Calculated properties

According to r2SCAN, monoclinic Ca4SiN4 (space group P21/c) has a C44 of 28.8 GPa, a C55 of 63.0 GPa, a C66 of 64.8 GPa, a C15 of 5.7 GPa, a C25 of 13.8 GPa and a C35 of 8.6 GPa.